First-principles data

Within PW91, rock salt CsCl is found to have a unit-cell volume (8 atoms) of 350.9 Å³ and a volume per atom of 43.87 Å³. Within SevenNet-0 (machine-learned potential), Fe₂NbTi₃ (P4/mmm, tetragonal) is found to have a conventional cell volume of 87.74 Å³ and a number of formula units Z of 1. Ir4Al (I4/m) was studied in DFT-PBEsol, where its cell volume V (Z = 2) equals 139.9 Å³. MgCu₁₄O₁₆ (P1̄, triclinic) was studied in r2SCAN+U+rVV10, where its unit cell volume equals 312.2 Å³, its number of atoms in the cell equals 31 and its volume per atom equals 10.07 Å³. Within SCAN, beta-NaFeO2-type ZnGeN₂ is found to have a conventional cell volume of 181.3 Å³ and a number of atoms in the cell of 16. Hf₃O₅ (Cc, monoclinic) was studied in DFT-r2SCAN, where its unit cell volume (Z = 20) equals 1971 Å³. Within PET-OMat-S (machine-learned potential), Ta5ZrCN2 (P3m1) is found to have a cell volume V of 126.4 Å³ and a number of formula units Z of 1. low-temperature argyrodite SnAg₈Se₆ was studied in DFT (LDA) (remark: it relaxed far from the starting structure), where its cell volume equals 638.1 Å³, its number of formula units Z equals 2 and its volume per atom equals 21.27 Å³. alpha-quartz SiO₂ was studied in DFT-r2SCAN, where its conventional cell volume (9 atoms) equals 114.0 Å³. Al₂Si₈C₉O (Cm, monoclinic) was studied in r2SCAN+rVV10, where its volume of the conventional unit cell (40 atoms) equals 419.2 Å³. Within MACE-MPA-0 (machine-learned potential), Ti₆O₂N (P4₂/mnm, tetragonal) is found to have a volume of the unit cell (Z = 2) of 222.2 Å³. Within MACE-MPA-0 (machine-learned potential), Mg6Ir4ZnCdSi4 (Cm) is found to have a cell volume V of 530.6 Å³ and a number of formula units Z of 2. SnZnBeSiAs₄ (I4̄, tetragonal) was studied in DFT-PBEsol, where its unit cell volume (16 atoms) equals 347.3 Å³. SnAl₃Ir₄Cs (P4/nmm, tetragonal) was studied in r2SCAN+rVV10, where its unit-cell volume equals 338.9 Å³, its number of atoms in the cell equals 18 and its volume per atom equals 18.83 Å³. Within r2SCAN+rVV10, Ba2SiSe4 (P21/m) is found to have a unit cell volume of 419.9 Å³ and a number of atoms in the cell of 14. Al₅Nb (P6₃22, hexagonal) was studied in LAK, where its conventional cell volume (12 atoms) equals 194.4 Å³ and its volume per atom equals 16.20 Å³. Within r2SCAN+rVV10, Cs2LiScBr6 (Fm-3m) is found to have a unit cell volume of 1240 Å³ and a number of atoms in the cell of 40. SnCoO₃ (R3̄, rhombohedral) was studied in DFT-PBE, where its cell volume (hexagonal axes, 30 atoms) equals 351.3 Å³. Within DFT-PBEsol, Nb₃Mg₅O₁₂ (R3c, rhombohedral) is found to have a unit cell volume (hexagonal axes, 120 atoms) of 1303 Å³ and a volume per atom of 10.86 Å³. BaCdO2 (P4/mmm) was studied in OFR2, where its cell volume equals 68.55 Å³, its number of atoms in the cell equals 4 and its volume per atom equals 17.14 Å³. Within DFT-HSE06, PdMgLa₂O₆ (P2₁/c, monoclinic) is found to have a unit cell volume of 245.0 Å³ and a number of formula units Z of 2. SnSi5C6 (Pm) was studied in MACE-MPA-0 (machine-learned potential), where its cell volume V equals 136.9 Å³ and its number of atoms in the cell equals 12. Ag₄PtCu₄ (I4/mmm, tetragonal) was studied in DFT-PBEsol, where its unit cell volume equals 255.1 Å³, its number of formula units Z equals 2 and its volume per atom equals 14.17 Å³. half-Heusler SnIrMn was studied in PBE0, where its volume of the conventional unit cell equals 234.7 Å³ and its number of atoms in the cell equals 12. Ru₂TaMg (Fm3̄m, cubic) was studied in rev-vdW-DF2, where its volume of the conventional unit cell equals 243.6 Å³ and its number of formula units Z equals 4. Within DFT-r2SCAN, Ru₂ErP₂ (I4/mmm, tetragonal) is found to have a volume of the unit cell of 152.9 Å³ and a number of atoms in the cell of 10. Within PET-OMat-S (machine-learned potential), ZnRhMg (I4/mmm, tetragonal) is found to have a unit cell volume (12 atoms) of 197.6 Å³ and a volume per atom of 16.47 Å³. Within DFT-HSE06, CsBr2 (I4/mmm) is found to have a unit cell volume (Z = 4) of 582.2 Å³. Within r2SCAN+SOC, Mo2Ru3Ir2Rh (Amm2) is found to have a volume of the unit cell of 225.4 Å³ and a number of atoms in the cell of 16. SnMn₃N (Cmcm, orthorhombic) was studied in DFT-PBEsol, where its cell volume V (20 atoms) equals 241.6 Å³. Within MACE-MPA-0 (machine-learned potential), HgAg₂GeS₂Te₂ (C2, monoclinic) is found to have a unit-cell volume of 452.8 Å³ and a number of formula units Z of 2. Within r2SCAN+rVV10, CaY2Po4 (C2/m) is found to have a conventional cell volume of 509.9 Å³ and a number of formula units Z of 2.